Q: What does r2SCAN give for RuSi4P4 [P1]?
A: The mean onsite force constant of the ruthenium atoms is 300 N/m, the mean onsite force constant of the silicon atoms is 229 N/m and the mean onsite force constant of the phosphorus atoms is 236 N/m.

Task: estimate the r²SCAN+rVV10 result for SrTa3Se6 [P63/mcm].
Answer: CIELAB lightness L* 65, redness (a*) -3, CIELAB yellow-blue coordinate b* 0.00 and metric chroma C*_ab 3

Q: What does HSE06+D3 give for a sheet of InGa3Se3S [Pm] (1 layer)?
A: The cleavage energy E_cl is 0.22 J/m2.

Task: estimate the r2SCAN result for Sr2PtGa10 [I4/mmm].
Answer: absorption cross section per unit volume of a small sphere in water from 400 to 700 nm 12 μm²/μm³ and absorption cross section per unit volume of a small sphere in water from 700 to 1350 nm 5.6 μm²/μm³

Q: What does r2SCAN give for YPt2Zn2 [I4/mmm]?
A: The interband contribution to ε_2 at 0.5 eV is 50, the interband contribution to ε_2 at 0.75 eV is 45, the interband contribution to ε_2 at 1 eV is 50, the interband contribution to ε_2 at 1.25 eV is 26, the interband contribution to ε_2 at 1.5 eV is 14 and the interband contribution to ε_2 at 2 eV is 14.

Q: What does DD-RSH-CAM give for a substitutional nitrogen impurity at the oxygen site (N_O) in Ca2VO4Cl [Pbcm] (site 8e at 0.46 0.23 0.62) (remark: further charges may be stable)?
A: The acceptor level (0/-) above E_v is 2.91 eV and the acceptor level (0/-) below E_c is 3.89 eV.

Q: What does r2SCAN give for SrPdAl4 [Pmma]?
A: The absolute value of eQV_zz/h at the palladium nucleus is 61.6 MHz and the highest ν_NQR(Pd) is 17.7 MHz.

Task: estimate the r²SCAN+rVV10 result for La6CBi2N [Fm-3m].
Answer: atomic volume 27.3 Å³/atom

Task: estimate the r²SCAN shifted to the HSE06 gap result for lanthanum oxynitrate [Pmmn].
Answer: refractive index for 589 nm light polarised parallel to the a-axis 1.78, refractive index at 589 nm for light polarized along b 1.97 and refractive index n in the crystallographic c direction at λ = 589 nm 1.98

Q: What does r2SCAN give for Bi2OsO6 [P42/mnm]?
A: The density ρ is 8.73 g/cm3, the E_hull (compound itself excluded from the hull) is 87 meV/atom, the cohesive energy of the solid is 4.46 eV per atom and the density of states at the Fermi level is 0.25 per eV per atom.

Q: What does r²SCAN+rVV10 give for Ag2HgSeBr2 [Cmc21]?
A: The enthalpy of formation is -0.36 eV per atom.

Q: What does r2SCAN give for tricobalt boride [Pnma]?
A: The N(E_F) is 0.78 per eV per atom.

Q: What does r²SCAN+rVV10 with HSE06 band edges give for the orthorhombic RuAs2(010)/tetragonal CaCrO4(110) heterojunction?
A: The VBM of the film relative to the substrate is 2.64 eV and the CBM of the film relative to the substrate is 0.08 eV.

Q: What does r²SCAN with HSE06 band edges give for a substitutional thulium impurity at the magnesium site (Tm_Mg) in Mg4TiN4 [P-1] (site 2i at 0.25 0.74 0.5) (remark: further charges may be stable; 4f levels left out)?
A: The donor level (+/0) above E_v is 2.67 eV and the donor level (+/0) below E_c is 0.12 eV.

Task: estimate the r²SCAN+U result for SrMgV(PO4)2 [P-1] (at 300 K).
Answer: median heat-carrier MFP 24 nm, median v_g (heat carriers) 3.2 km s⁻¹ and median heat-carrier lifetime 6.7 ps

Q: What does r²SCAN with HSE06's shift give for glassy SnO2-In2O3 (26.6 mol% In2O3, balance SnO2) (remark: a learned potential made the glass)?
A: The refractive index (633 nm) is 2.088.

Q: What does WC give for LaCu [P63/mmc] (on the lattice of LaIr) (remark: doubtful)?
A: The Fermi-surface average of v_F is 2.587 10⁵ m/s.

Task: estimate the r2SCAN result for Ag3TeS [P-1].
Answer: bulk modulus B 30 GPa

Q: What does r2SCAN give for Zr2Pd2AlSb [I-42d]?
A: The maximum thickness-shear-mode (TSM) coupling coefficient k² is 0.6 %, the largest effective transverse piezoelectric coefficient of a clamped film is 0.31 C/m² and the maximum energy harvesting figure of merit is 0.46 GPa.

Task: estimate the HSE06 result for Ga substituting for Mg in MgHgSe2 [I-42d] (1 in 10) (remark: doubtful: it includes the strain energy of another functional's geometry).
Answer: energy of substitution 2.17 eV

Task: estimate the DD-RSH-CAM result for a substitutional iridium impurity at the titanium site (Ir_Ti) in rutile titanium dioxide (remark: further charges may be stable).
Answer: full width at half maximum of the emission band at room temperature for hole capture at charge -1 0.60 eV

Task: estimate the r²SCAN+SOC result for ordered LiBa0.5Sr0.25Ca0.25Bi [C2/m] (remark: doubtful: it includes the strain energy of another functional's geometry).
Answer: enthalpy of formation -0.98 eV per atom

Q: What does r²SCAN+SOC give for Ta3Zr2CN4 [P3m1] (on the lattice of Ta3Nb2CN4)?
A: The DOS near E_F (about ±0.2 eV) is 0.460 states/eV per atom.

Q: What does GW (G0W0@r²SCAN) give for MgZn2Te3 [P31m]?
A: The calculated band gap is 2.59 eV.

Q: What does HSE06 give for the aluminum–vacancy pair moving on the zinc sublattice in zinc selenide (-1 charge state) (remark: this method missed its lab check)?
A: The 3D migration barrier is 1.53 eV.

Task: estimate the r2SCAN result for a Rb2UO2Cl4·2H2O(001) slab [P-1] (terminated by H (out of ClH) over OH, Cl (out of ClH) and Rb).
Answer: direction-averaged surface stress (tensile positive) 0.0 N/m

Task: estimate the r2SCAN result for glassy Si0.8Al0.2O1.71N0.13 (remark: a learned potential made the glass).
Answer: calculated band gap including tail states 4.437 eV

Q: What does r²SCAN+U+rVV10 give for CsCrGe2Cl8 [P-3]?
A: The atomic volume is 26.6 Å³/atom.

Q: What does TASK give for Pb3MgSe4 [R-3m]?
A: The m_e* is 0.27 m_e.

Task: estimate the r2SCAN result for InRuO4 [P21212].
Answer: maximum atomic magnetic moment μ_max 1.39 μB, magnetisation μ_0M 0.00 T and energy of the lowest non-ferromagnetic order relative to the ferromagnetic state -168 meV per magnetic atom

Task: estimate the r²SCAN+rVV10 result for cubic LuIr2(100)/4H SiC(11-20) (remark: this method failed a lab check: work of separation).
Answer: separation work 3.38 J/m2

Q: What does r²SCAN+rVV10 give for ordered Na0.75Li0.25At [Cmmm]?
A: The At 6p electron count per atom (filled states) is 5.7 and the occupied At 6p band center relative to the valence band maximum is -1.12 eV.